Simulation summary

A15 Ti3Ir by r²SCAN -> cell volume 124.7 Å³, number of formula units Z 2